Calculated properties

Calculations on Ag3GeS4 (space group I-42m) with r²SCAN+rVV10 yield a shear modulus of 12 GPa and a Young's modulus of 35 GPa.
Calculations on ScZrZn6 (space group P-6m2) with r2SCAN yield a resistivity times mean free path along worst axis of 20.7 ×10⁻¹⁶ Ω m².
Calculations on Zr2NiSi2 (space group C2/m) with r2SCAN yield a plasma frequency of 2.79 eV, a rms Fermi velocity of 2.65 ×10⁵ m/s, a resistivity times mean free path of 19.7 ×10⁻¹⁶ Ω m², a lowest plasma frequency of 2.59 eV, a highest plasma frequency of 3.12 eV and a resistivity times mean free path along best axis of 17.0 ×10⁻¹⁶ Ω m².
Calculations on La3ReO8 (space group Cmcm) with HSE06 yield a calculated band gap of 3.22 eV.